First-principles data

At the HSE06 hybrid DFT level, niobium monoxide in R3̄m, No. 166 shows a unit cell volume (hexagonal axes, 6 atoms) of 63.88 Å³ and a volume per atom of 10.65 Å³.